DFT results

[r2SCAN meta-GGA] Rb₂TiF₈ in No. 12: effective mass of electrons = 44.00 m₀